Calculated properties

Task: estimate the r2SCAN+rVV10 with HSE06 band edges result for cubic MgAl2O4 (110) on top of tetragonal AlInP2 (112) [zincblende (110)].
Answer: valence band offset of MgAl2O4 with respect to AlInP2 -3.30 eV and conduction band offset of MgAl2O4 with respect to AlInP2 1.78 eV

Task: estimate the r2SCAN meta-GGA result for a germanium–carbon defect pair (Ge_C–C_i) in C (space group #227).
Answer: (+1/0) charge transition level above the VBM 0.47 eV and (0/−1) charge transition level above the VBM 2.58 eV

Q: What does r2SCAN+U give for MnZr(BO3)2 (space group #148) (at 600 kelvin)?
A: The intragrain lattice thermal conductivity along a for a grain size of 100 nm is 3.3 W/m-K, the lattice thermal conductivity along the b axis within a single 100 nm grain is 3.3 W/m-K and the c-axis κ_ph within one 100 nm crystallite is 2.1 W/m-K.

Q: What does r2SCAN+rVV10 give for GeS (space group #186)?
A: The stiffness coefficient c11 is 87.7 GPa, the stiffness coefficient c12 is 25.2 GPa, the stiffness coefficient c13 is 16.4 GPa, the stiffness coefficient c33 is 17.5 GPa and the stiffness coefficient c44 is 10.0 GPa.